According to optPBE-vdW, NiSb₄Te₇ (P3̄m1) (at 2 GPa) has an average volume per atom of 29.6 Å^3/atom.
According to PBE0, indium-site silicon complexed with indium-site zirconium (Si_In–Zr_In) in bixbyite diindium trioxide has an association energy (positive = bound) for (Si_In–Zr_In)•• formed from Si_In• + Zr_In• of -0.03 eV.
According to r2SCAN meta-GGA, YbHCl (P4/nmm) has an elastic modulus c11 of 105 GPa, an elastic modulus c12 of 29.5 GPa, an elastic modulus c13 of 37.8 GPa, an elastic modulus c33 of 50.0 GPa, an elastic modulus c44 of 41.0 GPa and an elastic modulus c66 of 43.1 GPa.
According to r2SCAN meta-GGA, CaCoCrVSe₆ (P1) has an average volume per atom of 20.9 Å^3/atom.
According to r2SCAN meta-GGA, NaBaBO3 (C2/m) has a r.m.s. amplitude of vibration of sodium parallel to the a axis at 298 K of 0.105 Å, a root-mean-square displacement of sodium atoms along b at 298 K of 0.109 Å, an rms thermal displacement of Na atoms parallel to c at 298 K of 0.120 Å, a r.m.s. amplitude of vibration of barium parallel to the a axis at 298 K of 0.080 Å, a root-mean-square displacement of barium atoms along b at 298 K of 0.089 Å and an rms thermal displacement of Ba atoms parallel to c at 298 K of 0.100 Å.
According to DFT (PBEsol), Mo₅W₄ (P3̄m1) has a softest optical mode frequency at q = 0 (negative if unstable) of 119.2 cm^-1, a ρph(300 K) in the ab plane of 6.160 μΩ·cm, an e-ph resistivity at 300 K (I ∥ c) of 5.984 μΩ·cm, an EPC constant λ of 0.345 and an average distance an electron travels between collisions at 300 K of 13.90 nm.
According to r2SCAN with HSE06 band edges, a silver-site vacancy (V_Ag) in Ag₂BiSbSe₄ (Imma) (4a position (0, 0, 0), optimal growth conditions for forming this defect) has a defect formation energy with EF halfway between the VBM and CBM of -0.37 eV.
According to HSE06 hybrid DFT, germanium-site antimony (Sb_Ge) in lithium niobate-type zinc metagermanate has a charge-state transition level (+/0) referenced to the VBM of 3.67 eV and a charge-state transition level (+/0) under the CBM of 0.01 eV.
According to r2SCAN+rVV10, Rb₂CeAg₂S₄ (C2/m) has a centre of gravity of the occupied Ce 4f states with respect to the top of the valence band of -1.14 eV, a S 3p electron count per atom (filled states) of 4.8 and a centre of gravity of the occupied S 3p states with respect to the top of the valence band of -2.28 eV.
At the r2SCAN+D3(BJ) level, Hf₂SnSSe₅ (Cm) shows a softest optical mode frequency at q = 0 (negative if unstable) of 46.26 cm^-1.
According to r2SCAN meta-GGA, Nb₂CrMn (P4/mmm) has a magnitude of CQ(Cr) of 4.16 MHz, a highest ν_NQR(Cr) of 2.08 MHz, an EFG Vzz (Mn) of -1.09 ×10²¹ V/m², a Mn-site field-gradient asymmetry parameter of 0.00, a magnitude of CQ(Mn) of 8.66 MHz and a highest ν_NQR(Mn) of 2.60 MHz.
According to r2SCAN meta-GGA, hafnium-site zirconium (Zr_Hf) in HfTiAl₂ (P4/mmm) (1 of 8 replaced) has a ΔE_sub of -0.17 eV.